{"formula": "WNiP2", "sg": "P63/mmc", "xc": "DFT (r2SCAN)", "maximum phonon frequency [cm^-1]": 435, "mean phonon frequency [cm^-1]": 259, "Debye temperature from the mean phonon frequency [K]": 497, "largest phonon band gap [cm^-1]": 94, "zero-point energy (ZPE) [meV per atom]": 48.2, "isochoric specific heat capacity (298 K) [J g⁻¹ K⁻¹]": 0.283}
{"formula": "CuGeNd₃S₇", "sg": "P6₃", "xc": "DFT (r2SCAN)", "maximum phonon frequency [cm^-1]": 437, "frequency of the uppermost LO branch as q → 0 [cm^-1]": 437, "mean phonon frequency [cm^-1]": 200, "Debye temperature from the mean phonon frequency [K]": 384, "largest phonon band gap [cm^-1]": 52, "zero-point energy (ZPE) [meV per atom]": 37.2}
{"formula": "BiCoO(AsO4)", "sg": "P-1", "xc": "r2SCAN+U", "maximum phonon frequency [cm^-1]": 871, "frequency of the uppermost LO branch as q → 0 [cm^-1]": 867, "mean phonon frequency [cm^-1]": 354, "Debye temperature from the mean phonon frequency [K]": 679, "largest phonon band gap [cm^-1]": 160, "zero-point energy (ZPE) [meV per atom]": 65.8}
{"formula": "germanium monoxide (GeO)", "sg": "P2₁2₁2₁", "xc": "DFT (r2SCAN)", "maximum phonon frequency [cm^-1]": 684, "frequency of the uppermost LO branch as q → 0 [cm^-1]": 663, "mean phonon frequency [cm^-1]": 289, "Debye temperature from the mean phonon frequency [K]": 555, "largest phonon band gap [cm^-1]": 7, "zero-point energy (ZPE) [meV per atom]": 53.8}
{"formula": "Fe₂O₅Rb₄", "sg": "C2/c", "xc": "r2SCAN+U", "maximum phonon frequency [cm^-1]": 765, "frequency of the uppermost LO branch as q → 0 [cm^-1]": 759, "mean phonon frequency [cm^-1]": 237, "Debye temperature from the mean phonon frequency [K]": 454, "largest phonon band gap [cm^-1]": 58, "zero-point energy (ZPE) [meV per atom]": 44.0}
{"formula": "yttrium oxycyanamide (Y₂O₂(CN₂))", "sg": "P-3m1", "xc": "DFT (r2SCAN)", "maximum phonon frequency [cm^-1]": 2229, "frequency of the uppermost LO branch as q → 0 [cm^-1]": 2229, "mean phonon frequency [cm^-1]": 462, "Debye temperature from the mean phonon frequency [K]": 887, "largest phonon band gap [cm^-1]": 717, "zero-point energy (ZPE) [meV per atom]": 86.0}
{"formula": "PdInF6", "sg": "P-1", "xc": "DFT (r2SCAN)", "maximum phonon frequency [cm^-1]": 613, "frequency of the uppermost LO branch as q → 0 [cm^-1]": 612, "mean phonon frequency [cm^-1]": 270, "Debye temperature from the mean phonon frequency [K]": 519, "largest phonon band gap [cm^-1]": 47, "zero-point energy (ZPE) [meV per atom]": 50.3}
{"formula": "MgMnSi2O6", "sg": "C2/c", "xc": "r2SCAN+U", "maximum phonon frequency [cm^-1]": 1140, "frequency of the uppermost LO branch as q → 0 [cm^-1]": 1123, "mean phonon frequency [cm^-1]": 472, "Debye temperature from the mean phonon frequency [K]": 905, "largest phonon band gap [cm^-1]": 128, "zero-point energy (ZPE) [meV per atom]": 87.7}
{"formula": "BaCl₆Ru", "sg": "C2/c", "xc": "r2SCAN+rVV10", "maximum phonon frequency [cm^-1]": 358, "frequency of the uppermost LO branch as q → 0 [cm^-1]": 357, "mean phonon frequency [cm^-1]": 172, "Debye temperature from the mean phonon frequency [K]": 330, "largest phonon band gap [cm^-1]": 52, "zero-point energy (ZPE) [meV per atom]": 32.0}
{"formula": "orthorhombic SrSnO3", "sg": "Pnma", "xc": "DFT (r2SCAN)", "maximum phonon frequency [cm^-1]": 751, "mean phonon frequency [cm^-1]": 311, "Debye temperature from the mean phonon frequency [K]": 597, "largest phonon band gap [cm^-1]": 54, "zero-point energy (ZPE) [meV per atom]": 57.9, "isochoric specific heat capacity (298 K) [J g⁻¹ K⁻¹]": 0.396}
{"formula": "gadolinium borate (GdBO₃)", "sg": "C2/c", "xc": "DFT (r2SCAN)", "maximum phonon frequency [cm^-1]": 1184, "mean phonon frequency [cm^-1]": 497, "Debye temperature from the mean phonon frequency [K]": 954, "largest phonon band gap [cm^-1]": 54, "zero-point energy (ZPE) [meV per atom]": 92.5, "isochoric specific heat capacity (298 K) [J g⁻¹ K⁻¹]": 0.367}
{"formula": "Ba2YCu3O7", "sg": "Pmmm", "xc": "DFT (r2SCAN)", "remark": "may be too low, without LO-TO splitting", "maximum phonon frequency [cm^-1]": 578}